Simulation summary

Task: estimate the r²SCAN+U result for chromium(II,III) oxide (I4₁/amd).
Answer: largest altermagnetic band splitting 0.15 eV and mean altermagnetic spin-splitting energy ⟨ΔE⟩ 0.030 eV

Task: estimate the r²SCAN+U result for CoF₆Mn (C2/c).
Answer: largest altermagnetic band splitting 0.23 eV, mean altermagnetic spin-splitting energy ⟨ΔE⟩ 0.055 eV and E(lowest non-altermagnetic order) − E(lowest altermagnetic order) 1.0 meV per magnetic atom

Task: estimate the r²SCAN+U result for B8 manganese monoxide.
Answer: largest altermagnetic band splitting 0.76 eV, mean altermagnetic spin-splitting energy ⟨ΔE⟩ 0.108 eV and E(lowest non-altermagnetic order) − E(lowest altermagnetic order) 2.4 meV per magnetic atom